AlNi5Sb (P4/mmm)
functional: r2SCAN meta-GGA
absolute value of eQV_zz/h at the antimony nucleus: 90.9 MHz
frequency of the uppermost Sb NQR line: 27.3 MHz

LaAu2Al4Ge (P4/nmm)
functional: r2SCAN meta-GGA
shortest Au–Ge bond length: 2.55 Å
shortest Au–Al bond length: 2.56 Å
shortest La–Ge bond length: 3.31 Å

Zr2AgIn2 (C2/m)
functional: r2SCAN meta-GGA
interband ε2 averaged over 800–2500 nm: 41

ClH4K5 (R-3m)
functional: r2SCAN meta-GGA
E_above_hull: 10 meV/atom
crystal binding energy relative to isolated atoms: 2.16 eV/atom
density: 1.59 g/cc

Ca2AgBiSe4 (P2/m)
functional: HSE06 hybrid DFT
calculated energy band gap: 1.55 eV

Ta4Sb (I4/m)
functional: r2SCAN meta-GGA
density of electronic states at εF: 0.64 per eV per atom

AuCaRh (Imma)
functional: r2SCAN meta-GGA
ε1 at 633 nm: -6.5
imaginary dielectric function ε2(633 nm): 18

FrNaS (P4/nmm)
functional: r2SCAN+rVV10
average net Bader charge per Fr atom: 0.74 e
average net Bader charge per Na atom: 0.82 e
average net Bader charge per S atom: -1.56 e